First-principles data

## BiZnO3 in R3, F on O's site, site 9b at 0.03 0.62 0.05, in equilibrium with the phases into which the crystal would decompose
r2SCAN with HSE06 band edges results
remark: further charges may be stable
energy of formation for net charge +1 with the electron chemical potential at the VBM: -0.47 eV
energy of formation for net charge -1 with the electron chemical potential at the VBM: 1.40 eV

## HfZrC2 in P4/mmm, #123
r2SCAN+rVV10 results
density ρ: 9.60 g/cm^3
decomposition energy ΔE_d (compound minus competing phases): 5 meV/atom
atomization energy per atom: 8.09 eV/atom
density of states at the Fermi level: 0.12 per eV per atom